Simulation summary

At the r²SCAN+U+rVV10 level, chromium pentafluoride (CrF5) (Pbcm, No. 57) shows a unit-cell volume (Z = 4) of 308.6 Å³. According to r²SCAN+D3(BJ), In2Te3 (P3m1) has a unit-cell volume of 183.8 Å³, a number of atoms in the cell of 5 and a volume per atom of 36.76 Å³. According to SevenNet-l3i5 (machine-learned potential), the Rh-Co-Ni compound RhCo4Ni2 (R3m, No. 160) has a unit-cell volume (hexagonal axes, 21 atoms) of 241.5 Å³. According to r²SCAN+rVV10, La6SSi2Te3 (C2/m, No. 12) has a unit-cell volume of 751.4 Å³ and a number of atoms in the cell of 24. At the MACE-MPA-0+D3(BJ) (machine-learned potential) level, BaHfO6SnTi (F-43m, No. 216) shows a unit-cell volume (Z = 4) of 535.4 Å³. According to DFT-PBEsol, Ag2Au2SSe (Pm, No. 6) has a unit-cell volume of 136.6 Å³ and a number of formula units Z of 1. At the SevenNet-l3i5 (machine-learned potential) level, diamond cubic tin shows a unit-cell volume of 294.6 Å³, a number of atoms in the cell of 8 and a volume per atom of 36.82 Å³. At the GFN1-xTB (tight binding) level, Zr2S (zirconium sulfide) (P63/mmc, No. 194) shows a unit-cell volume of 148.7 Å³ and a number of formula units Z of 2. At the DFT-r2SCAN level, MnAl12 (Im-3) shows a unit-cell volume of 406.2 Å³ and a number of formula units Z of 2. According to DFT-r2SCAN, B2CCo2Th (I4/mmm, No. 139) has a unit-cell volume (12 atoms) of 134.6 Å³ and a volume per atom of 11.22 Å³. At the DFT-r2SCAN level, Ga3AlAs4 (gallium aluminum arsenide) (P3m1, No. 156) shows a unit-cell volume of 182.4 Å³ and a number of formula units Z of 1. According to DFT-PBEsol, Al2Ga2P3As (P3m1) has a unit-cell volume of 166.9 Å³ and a number of atoms in the cell of 8. At the DFT-r2SCAN level, Al4InN2P3 (R3m, No. 160) shows a unit-cell volume (hexagonal axes, 30 atoms) of 517.4 Å³. According to DFT-HSE06, the La-Ni-Mn-Sn compound La2Ni3MnSn4 (P-4m2, No. 115) (remark: not the ground state) has a unit-cell volume of 211.4 Å³, a number of formula units Z of 1 and a volume per atom of 21.14 Å³. According to MACE-MPA-0 (machine-learned potential), the Fe-Pt compound FePt2 (Immm, No. 71) has a unit-cell volume (6 atoms) of 87.99 Å³. According to DFT-r2SCAN, the Ta-Pd-Ag compound Ta3PdAg (I4mm, No. 107) has a unit-cell volume (Z = 2) of 170.9 Å³. According to DFT-PBE, KOs2O6 (P4/mmm) has a unit-cell volume (9 atoms) of 113.2 Å³. According to MACE-MPA-0 (machine-learned potential), C2Hf3N2Zr5 (C2, No. 5) has a unit-cell volume of 394.4 Å³ and a number of formula units Z of 2. At the DFT (LDA) level, In3Ga2P5 (indium gallium phosphide) (Imm2, No. 44) shows a unit-cell volume of 454.1 Å³ and a number of atoms in the cell of 20. At the HSE06+D3 level, wurtzite magnesium selenide (P63mc, No. 186) shows a unit-cell volume of 101.0 Å³, a number of atoms in the cell of 4 and a volume per atom of 25.24 Å³. According to DFT-PBEsol, zinc telluride (ZnTe) (P63mc, No. 186) has a unit-cell volume of 221.9 Å³ and a number of atoms in the cell of 8. According to SevenNet-l3i5 (machine-learned potential), Pb2SrIrO6 (lead strontium iridium oxide) (Fm-3m, No. 225) has a unit-cell volume (Z = 4) of 621.3 Å³. At the PET-OMat-S (machine-learned potential) level, GeS4Zn2 (I-42m, No. 121) shows a unit-cell volume (14 atoms) of 307.9 Å³. According to MACE-MPA-0 (machine-learned potential), Al2BInP4 (Cm, No. 8) has a unit-cell volume of 316.7 Å³ and a number of formula units Z of 2.